r2SCAN meta-GGA predicts that Rb$_2$ZrO$_3$ (Cmc2$_1$) has a unit-cell volume (Z = 4) of 469.7 Å³.
MACE-MPA-0 (machine-learned potential) predicts that CoNi$_7$ (Fm$\bar{3}$m) has a unit-cell volume of 349.9 Å³, a number of formula units Z of 4 and a volume per atom of 10.94 Å³.
HSE06 hybrid DFT gives Pd$_2$Se (P6$_3$/mmc) a unit-cell volume of 103.0 Å³ and a number of formula units Z of 2.
PET-OMAD-S (machine-learned potential) predicts that polar orthorhombic HfO$_2$ (Pca2$_1$) has a unit-cell volume (12 atoms) of 131.1 Å³ and a volume per atom of 10.92 Å³.
PET-OMat-S (machine-learned potential) predicts that NbWAl$_6$ (C2/m) has a unit-cell volume (16 atoms) of 249.2 Å³.
Stillinger-Weber (force field) gives CdZnSeTe (P3m1) a unit-cell volume of 111.3 Å³, a number of formula units Z of 1 and a volume per atom of 27.84 Å³.
HSE06 hybrid DFT gives In$_4$BrCl$_3$ (Cm) a unit-cell volume of 514.7 Å³ and a number of formula units Z of 2.
DFT (PBE) gives CoCO$_3$ (R$\bar{3}$c) a unit-cell volume (hexagonal axes) of 286.5 Å³ and a number of formula units Z of 6.
PET-OMAD-S (machine-learned potential) gives Zn$_2$In$_2$GaGe (P1) (remark: doubtful) a unit-cell volume of 117.2 Å³ and a number of atoms in the cell of 6.
r2SCAN meta-GGA gives CaNiGe$_2$ (Cmcm) a unit-cell volume of 291.4 Å³ and a number of formula units Z of 4.
DFT (PBEsol) predicts that WPdAu$_3$ (Cm) has a unit-cell volume of 160.1 Å³, a number of atoms in the cell of 10 and a volume per atom of 16.01 Å³.
vdW-DF predicts that AgAuSn$_8$ (C222) has a unit-cell volume of 574.5 Å³, a number of formula units Z of 2 and a volume per atom of 28.72 Å³.
r2SCAN meta-GGA predicts that Ca$_5$Ir$_{19}$Si$_{12}$ (P$\bar{6}$2m) has a unit-cell volume of 559.8 Å³ and a number of formula units Z of 1.
r2SCAN meta-GGA gives Mn$_{16}$SiGe (C2/m) a unit-cell volume of 385.2 Å³ and a number of formula units Z of 2.
r2SCAN+U+rVV10 gives Tl$_{23}$Cu$_8$MoIBr$_{47}$ (P1) a unit-cell volume of 2342 Å³ and a number of atoms in the cell of 80.
r2SCAN meta-GGA predicts that BaRu2H6 (P41212) has a unit-cell volume of 343.1 Å³ and a number of atoms in the cell of 36.